Simulation summary

When trigonal Mg4S3Te (P3m1) is calculated with PET-OMat-S (machine-learned potential), the unit-cell volume is 204.7 Å³ and the number of atoms in the cell is 8. When monoclinic BaSiSe3 (C2/m) is calculated with r2SCAN+rVV10, the cell volume V (20 atoms) is 566.0 Å³.